Computed values

r2SCAN meta-GGA gives SrCaMgSi2O7 [P21] a largest Pockels coefficient of 1.00 pm/V, a largest n3r of 4.46 pm/V and a largest n3r over the permittivity along the field of 0.45 pm/V.

r2SCAN meta-GGA predicts that orthorhombic HgZn$_2$S$_3$ [Fdd2, No. 43] has a largest Pockels coefficient of 5.98 pm/V, a largest n3r of 97.8 pm/V and a largest n3r over the permittivity along the field of 8.17 pm/V.

r2SCAN meta-GGA gives trigonal SnGeSiO$_6$ [P312, No. 149] a largest Pockels coefficient of 0.10 pm/V, a largest n3r of 0.79 pm/V and a largest n3r over the permittivity along the field of 0.07 pm/V.

r2SCAN meta-GGA gives orthorhombic Ca$_3$(BH$_4$)$_3$(BO$_3$) [Cmc2$_1$, No. 36] a largest Pockels coefficient of 0.67 pm/V, a largest n3r of 3.28 pm/V and a largest n3r over the permittivity along the field of 0.46 pm/V.

r2SCAN and r2SCAN+rVV10 predicts that tetragonal Na$_2$CdSnS$_4$ [I$\bar{4}$, No. 82] has a largest Pockels coefficient of 2.68 pm/V, a largest n3r of 23.4 pm/V and a largest n3r over the permittivity along the field of 3.19 pm/V.

r2SCAN meta-GGA predicts that La3AgSnS7 [P63] has a largest Pockels coefficient of 0.60 pm/V, a largest n3r of 10.7 pm/V and a largest n3r over the permittivity along the field of 0.59 pm/V.

r2SCAN and r2SCAN+rVV10 predicts that orthorhombic BaCaCdSb$_2$ [Cmc2$_1$, No. 36] has a largest Pockels coefficient of 1.15 pm/V, a largest n3r of 39.2 pm/V and a largest n3r over the permittivity along the field of 2.36 pm/V.

r2SCAN and r2SCAN+rVV10 gives hexagonal SrP [P$\bar{6}$2m, No. 189] a largest Pockels coefficient of 0.38 pm/V, a largest n3r of 5.36 pm/V and a largest n3r over the permittivity along the field of 0.56 pm/V.

r2SCAN meta-GGA predicts that rhombohedral CaSc$_2$ZrO$_6$ [R3, No. 146] has a largest Pockels coefficient of 3.05 pm/V, a largest n3r of 26.3 pm/V and a largest n3r over the permittivity along the field of 1.51 pm/V.

r2SCAN meta-GGA predicts that ZnSiAsP [Cc] has a largest Pockels coefficient of 2.77 pm/V, a largest n3r of 91.1 pm/V and a largest n3r over the permittivity along the field of 7.60 pm/V.

r2SCAN meta-GGA gives tetragonal Ga$_2$SiS [I$\bar{4}$2d, No. 122] a largest Pockels coefficient of 3.34 pm/V, a largest n3r of 108 pm/V and a largest n3r over the permittivity along the field of 7.68 pm/V.

r2SCAN meta-GGA predicts that trigonal Sr$_3$Al$_3$Ge$_2$SbO$_{14}$ [P321, No. 150] has a largest Pockels coefficient of 1.24 pm/V, a largest n3r of 6.60 pm/V and a largest n3r over the permittivity along the field of 0.69 pm/V.

r2SCAN meta-GGA predicts that Cu2InAlS4 [I-42m] has a largest Pockels coefficient of 0.71 pm/V, a largest n3r of 12.8 pm/V and a largest n3r over the permittivity along the field of 1.32 pm/V.

r2SCAN and r2SCAN+rVV10 gives triclinic TeS [P1, No. 1] a largest Pockels coefficient of 20.3 pm/V, a largest n3r of 767 pm/V and a largest n3r over the permittivity along the field of 46.5 pm/V.

r2SCAN and r2SCAN+rVV10 predicts that monoclinic Cd$_2$Zn$_2$Te$_3$Se [C2, No. 5] has a largest Pockels coefficient of 4.92 pm/V, a largest n3r of 101 pm/V and a largest n3r over the permittivity along the field of 9.64 pm/V.

r2SCAN meta-GGA gives tetragonal YSc(AsO$_4$)$_2$ [I$\bar{4}$m2, No. 119] a largest Pockels coefficient of 1.88 pm/V, a largest n3r of 12.7 pm/V and a largest n3r over the permittivity along the field of 1.09 pm/V.

r2SCAN and r2SCAN+rVV10 predicts that cinnabar-type HgSe [P3$_2$21, No. 154] has a largest Pockels coefficient of 4.39 pm/V, a largest n3r of 127 pm/V and a largest n3r over the permittivity along the field of 6.28 pm/V.

r2SCAN meta-GGA predicts that triclinic BiCuMo$_2$O$_8$ [P1, No. 1] has a largest Pockels coefficient of 17.2 pm/V, a largest n3r of 423 pm/V and a largest n3r over the permittivity along the field of 10.8 pm/V.

r2SCAN meta-GGA predicts that chalcopyrite CaGeN$_2$ has a largest Pockels coefficient of 3.21 pm/V, a largest n3r of 39.1 pm/V and a largest n3r over the permittivity along the field of 2.16 pm/V.

r2SCAN meta-GGA gives tetragonal Ba$_3$Sr$_9$Al$_4$O$_{16}$F$_4$ [P422, No. 89] a largest Pockels coefficient of 0.24 pm/V, a largest n3r of 1.42 pm/V and a largest n3r over the permittivity along the field of 0.09 pm/V.

r2SCAN meta-GGA predicts that PbB5O7F3 [Cmc21] has a largest Pockels coefficient of 2.46 pm/V, a largest n3r of 11.4 pm/V and a largest n3r over the permittivity along the field of 1.33 pm/V.

r2SCAN meta-GGA gives tetragonal Ag$_2$BeSnS$_4$ [I$\bar{4}$, No. 82] a largest Pockels coefficient of 5.85 pm/V, a largest n3r of 101 pm/V and a largest n3r over the permittivity along the field of 10.6 pm/V.

r2SCAN meta-GGA predicts that tetragonal Ca$_4$ZnO$_5$ [I4, No. 79] has a largest Pockels coefficient of 3.09 pm/V, a largest n3r of 22.4 pm/V and a largest n3r over the permittivity along the field of 1.51 pm/V.

r2SCAN meta-GGA gives triclinic ZnTiSb$_2$O$_6$ [P1, No. 1] a largest Pockels coefficient of 21.4 pm/V, a largest n3r of 220 pm/V and a largest n3r over the permittivity along the field of 9.05 pm/V.